Computed values

[AM05] hexagonal In2GaAlSe6 (P-6m2): unit cell volume = 244.7 Å³, number of formula units Z = 1, volume per atom = 24.47 Å³
[r2SCAN] cubic perovskite PbSnO3 (Pm-3m): volume of the unit cell (5 atoms) = 67.95 Å³
[LDA] trigonal TaMo3N4 (P-3m1): volume of the conventional unit cell = 78.85 Å³, number of formula units Z = 1
[r2SCAN] tetragonal Ta8Fe (I4/mmm): cell volume = 310.7 Å³, number of atoms in the cell = 18, volume per atom = 17.26 Å³
[PET-OMAD-S (machine-learned potential)] Cu2ZnGeS2TeSe (P1): cell volume V = 166.6 Å³, number of atoms in the cell = 8
[PBEsol] BaSrHfTiO6 (Pmmm): unit cell volume = 131.3 Å³, number of atoms in the cell = 10, volume per atom = 13.13 Å³
[r2SCAN] orthorhombic La2PdAu (Pmc2_1): cell volume V = 213.0 Å³, number of atoms in the cell = 8
[r2SCAN] monoclinic KAlSe2 (C2/c): unit cell volume = 482.4 Å³, number of formula units Z = 4
[vdW-DF3-opt1] tetragonal Cs2TeCl4Br2 (I4/mmm): volume of the conventional unit cell (18 atoms) = 574.3 Å³, volume per atom = 31.90 Å³
[r²SCAN+rVV10] orthorhombic La2HfSe5 (Pnma): cell volume V (32 atoms) = 787.5 Å³
[r2SCAN] ZrHf2S (Cmcm): volume of the unit cell = 304.1 Å³, number of formula units Z = 4
[r2SCAN] rhombohedral YFeInGaN4 (R3m): conventional cell volume (hexagonal axes) = 322.6 Å³, number of formula units Z = 3
[LDA] rhombohedral Sc4C2Ge (R3m): unit cell volume (hexagonal axes) = 373.5 Å³, number of formula units Z = 3, volume per atom = 17.79 Å³
[r²SCAN+rVV10] orthorhombic Al3SbTe3 (Pmn2_1): unit-cell volume (14 atoms) = 433.0 Å³
[r2SCAN] cubic CdZn7Se8 (F-43m): unit cell volume = 1502 Å³, number of formula units Z = 4
[r²SCAN+rVV10] tetragonal BaTe2 (I4/mcm): conventional cell volume (12 atoms) = 465.0 Å³
[PBEsol] orthorhombic CdWSe4 (Pnc2): cell volume (12 atoms) = 271.2 Å³, volume per atom = 22.60 Å³
[MACE-MPA-0 (machine-learned potential)] Mn4PSb3 (Pm): volume of the unit cell (8 atoms) = 145.1 Å³
[LDA] tetragonal AlBSb2 (P-4m2): volume of the conventional unit cell = 91.68 Å³, number of formula units Z = 1
[HSE12s] LaPtSi2 (Cmcm): conventional cell volume (Z = 4) = 311.2 Å³, volume per atom = 19.45 Å³
[r2SCAN] Bi-V: volume of the conventional unit cell (2 atoms) = 62.51 Å³
[r2SCAN] tetragonal LiCd2GaS4 (I-42m): unit cell volume = 363.3 Å³, number of atoms in the cell = 16
[PET-OMAD-S (machine-learned potential)] cubic Laves phase NbCr2: volume of the conventional unit cell (24 atoms) = 324.6 Å³
[PBE] hexagonal Cd4Ca4As3PCl4 (P-6m2): conventional cell volume (Z = 1) = 463.2 Å³